Calculated properties

With r2SCAN+U, we obtain for the (100) surface of CsMnHP3O10 (C2) (ending in half a plane of O over P, O, half a plane of O and O, from the bulk band edges) a surface ionization energy of 8.37 eV.

With DFT-r2SCAN, we obtain for RbCdCO3F(0001) (P-6m2, hexagonal) (CdCO3-terminated, with RbF beneath, from the bulk band edges) a surface ionization energy of 6.30 eV.